Calculated properties

Within r2SCAN+U, Co1 Mn3 O8 (space group P63mc) (300 K) is found to have a force from third-order IFCs as % of that from second-order IFCs at classical thermal displacements of 12, a percent of heat-carrying phonon scattering due to four-phonon processes of 2 and a coherence contribution to lattice thermal conductivity in percent of 1.
beta-MnS (300 K) was studied in r2SCAN, where its force from third-order IFCs as % of that from second-order IFCs at classical thermal displacements equals 24, its percent of heat-carrying phonon scattering due to four-phonon processes equals 35 and its coherence contribution to lattice thermal conductivity in percent equals 1.
Within r2SCAN+rVV10, CuS2F (space group C2221) (at 300 K) is found to have a force from third-order IFCs as % of that from second-order IFCs at classical thermal displacements of 19, a percent of heat-carrying phonon scattering due to four-phonon processes of 31 and a coherence contribution to lattice thermal conductivity in percent of 13.
Bi1 Ir1 O8 Sc2 (space group Cmmm) (600 K) was studied in r2SCAN, where its force from third-order IFCs as % of that from second-order IFCs at classical thermal displacements equals 19, its percent of heat-carrying phonon scattering due to four-phonon processes equals 8 and its coherence contribution to lattice thermal conductivity in percent equals 6.
L12 VPd3 (300 K) was studied in r2SCAN, where its force from third-order IFCs as % of that from second-order IFCs at classical thermal displacements equals 17, its percent of heat-carrying phonon scattering due to four-phonon processes equals 9 and its coherence contribution to lattice thermal conductivity in percent equals 4.
Within r2SCAN, In1 La3 Mn1 S7 (space group P63) (300 K) is found to have a force from third-order IFCs as % of that from second-order IFCs at classical thermal displacements of 19, a percent of heat-carrying phonon scattering due to four-phonon processes of 5 and a coherence contribution to lattice thermal conductivity in percent of 16.
O6 Ta2 V1 (space group C2/m) (600 K) was studied in r2SCAN+U, where its force from third-order IFCs as % of that from second-order IFCs at classical thermal displacements equals 21, its percent of heat-carrying phonon scattering due to four-phonon processes equals 13 and its coherence contribution to lattice thermal conductivity in percent equals 17.
Within r2SCAN+rVV10, Cu1 F1 O2 (space group C2221) (300 K) is found to have a force from third-order IFCs as % of that from second-order IFCs at classical thermal displacements of 16, a percent of heat-carrying phonon scattering due to four-phonon processes of 10 and a coherence contribution to lattice thermal conductivity in percent of 3.
Within r2SCAN+rVV10, As1 Bi1 Ca3 (space group Pmmn) (300 K) is found to have a force from third-order IFCs as % of that from second-order IFCs at classical thermal displacements of 18, a percent of heat-carrying phonon scattering due to four-phonon processes of 19 and a coherence contribution to lattice thermal conductivity in percent of 15.
Within r2SCAN, Ba1 Ge1 Mg3 N4 (space group Cm) (600 K) is found to have a force from third-order IFCs as % of that from second-order IFCs at classical thermal displacements of 22, a percent of heat-carrying phonon scattering due to four-phonon processes of 10 and a coherence contribution to lattice thermal conductivity in percent of 12.
CuInO(PO4) (space group Pnma) (at 600 K) was studied in r2SCAN, where its force from third-order IFCs as % of that from second-order IFCs at classical thermal displacements equals 20.
Within r2SCAN, O4 P1 Zr1 (space group Cm) (300 K) is found to have a force from third-order IFCs as % of that from second-order IFCs at classical thermal displacements of 13, a percent of heat-carrying phonon scattering due to four-phonon processes of 15 and a coherence contribution to lattice thermal conductivity in percent of 5.
Within r2SCAN+rVV10, Cu2 Mg1 Si1 Te4 (space group I-42m) (300 K) is found to have a force from third-order IFCs as % of that from second-order IFCs at classical thermal displacements of 21, a percent of heat-carrying phonon scattering due to four-phonon processes of 18 and a coherence contribution to lattice thermal conductivity in percent of 1.
Ca1 O4 Sr3 (space group Cmmm) (300 K) was studied in r2SCAN, where its force from third-order IFCs as % of that from second-order IFCs at classical thermal displacements equals 15, its percent of heat-carrying phonon scattering due to four-phonon processes equals 10 and its coherence contribution to lattice thermal conductivity in percent equals 5.
gamma-CaSO4 (space group P6222) (600 K) was studied in r2SCAN, where its force from third-order IFCs as % of that from second-order IFCs at classical thermal displacements equals 18.
C3 Y4 (space group I-43d) (600 K) was studied in r2SCAN, where its force from third-order IFCs as % of that from second-order IFCs at classical thermal displacements equals 20, its percent of heat-carrying phonon scattering due to four-phonon processes equals 39 and its coherence contribution to lattice thermal conductivity in percent equals 37.